Simulation summary

HgTe2V (P6_3/mmc) | DFT (r2SCAN) | unit cell volume 227.7 Å³ | number of atoms in the cell 8
Al3C3Sc (P6_3/mmc) | DFT (r2SCAN) | unit cell volume (14 atoms) 162.0 Å³
AlAs2CuLi2 (R3m) | PET-OMat-S (machine-learned potential) | unit cell volume (hexagonal axes, 18 atoms) 309.9 Å³ | volume per atom 17.22 Å³
As2BiCa4Cu4Sb (Imm2) | PET-OMat-S (machine-learned potential) | unit cell volume 536.4 Å³ | number of atoms in the cell 24
Al5Cu (P-3m1) | EAM (force field) | unit cell volume (Z = 2) 192.8 Å³
Al2O9Sr3Zr (P-3m1) | HSEsol | unit cell volume (15 atoms) 174.7 Å³
Si2TiZr (C2/m) | optB86b-vdW | unit cell volume 130.6 Å³ | number of formula units Z 2
Zr3In (Pm-3m) | revTPSS | unit cell volume 86.60 Å³ | number of atoms in the cell 4 | volume per atom 21.65 Å³
AgO2Sr (C2/m) | r2SCAN+D4 | unit cell volume (Z = 4) 244.0 Å³
CdMg3Se4 (I-42m) | DFT-PBEsol | unit cell volume (16 atoms) 426.1 Å³
Au4La2MgSn3 (P-4m2) | DFT (r2SCAN) | unit cell volume (Z = 1) 238.9 Å³ | volume per atom 23.89 Å³
Pt2WO5 (P1) | DFT (r2SCAN) | unit cell volume 1112 Å³ | number of atoms in the cell 80 | volume per atom 13.90 Å³
C8Hf15N8Ta (P1) | DFT (r2SCAN) | unit cell volume 383.4 Å³ | number of formula units Z 1
Nb6RhTi2 (C2/m) | DFT (r2SCAN) | unit cell volume 308.7 Å³ | number of atoms in the cell 18 | volume per atom 17.15 Å³
AsLu2Sb (R-3m) | PET-MAD-S 1.6 (machine-learned potential) | unit cell volume (hexagonal axes) 299.3 Å³ | number of atoms in the cell 12
TaV2Ti2Si10 (I4/mmm) | MACE-MPA-0 (machine-learned potential) | unit cell volume (Z = 2) 401.7 Å³ | volume per atom 13.39 Å³
BiCaClMg (R-3m) | HSE06+D3 | unit cell volume (hexagonal axes, Z = 6) 667.9 Å³
As3IO4 (P4/mmm) | DFT (r2SCAN) | unit cell volume (8 atoms) 119.3 Å³ | volume per atom 14.92 Å³
Al4Nb3TaV4 (Pmm2) | BEEF-vdW | unit cell volume (12 atoms) 188.2 Å³
Al5IrPt4 (P4/mmm) | PET-OMat-S (machine-learned potential) | unit cell volume (10 atoms) 145.3 Å³
Ag8BrCl (P4/nmm) | rev-vdW-DF2 | unit cell volume 399.6 Å³ | number of formula units Z 2 | volume per atom 19.98 Å³
Co2Ge2STe3 (R3m) | DFT-PBEsol | unit cell volume (hexagonal axes) 495.2 Å³ | number of formula units Z 3 | volume per atom 20.63 Å³
AlBa6In3O12 (Amm2) | DFT (r2SCAN) | unit cell volume (44 atoms) 736.0 Å³
Ba2O6TaZn (Fm-3m) | DFT (r2SCAN) | unit cell volume (40 atoms) 544.0 Å³
Ac2Lu2S5Te (Amm2) | hybrid DFT (HSE06) | unit cell volume 528.5 Å³ | number of formula units Z 2 | volume per atom 26.42 Å³
As2Ni5Sn (Immm) | DFT (r2SCAN) | unit cell volume (16 atoms) 214.6 Å³
Ag2PbGeCl6 (R3) | r2SCAN+rVV10 | unit cell volume (hexagonal axes) 788.3 Å³ | number of formula units Z 3 | volume per atom 26.28 Å³
MnCo3Ga2 (P4/mmm) | DFT-PBEsol | unit cell volume 68.10 Å³ | number of formula units Z 1
B1 CZr | DFT-PBEsol | unit cell volume 101.8 Å³ | number of atoms in the cell 8
B2 AlRh (Pm-3m) | DFT-PBEsol | unit cell volume (Z = 1) 26.27 Å³
LuMoO3 (Pnma) | DFT (r2SCAN) | unit cell volume 236.0 Å³ | number of atoms in the cell 20
GeO (Pmn21) | r2SCAN+rVV10 | unit cell volume 61.04 Å³ | number of formula units Z 2